Formula & Space group & System & Method & Result \\
\hline
ZrGeO4 & I4_1/amd & - & r2SCAN meta-GGA & mean phonon frequency ⟨ω⟩ for Zr atoms 228 cm⁻¹; mean phonon frequency ⟨ω⟩ for Ge atoms 312 cm⁻¹; mean phonon frequency ⟨ω⟩ for O atoms 470 cm⁻¹ \\
ordered CaGe0.5Si0.5N2 & I-4 & n-type carriers & HSE06 with spin–orbit coupling & Seebeck coefficient at room temperature and a carrier concentration of 1e+18 cm⁻³ -358 μV K⁻¹; Seebeck coefficient at room temperature and a carrier concentration of 1e+19 cm⁻³ -172 μV K⁻¹; Seebeck coefficient at room temperature and a carrier concentration of 1e+20 cm⁻³ -47 μV K⁻¹; Seebeck coefficient at room temperature and a carrier concentration of 1e+21 cm⁻³ -70 μV K⁻¹ \\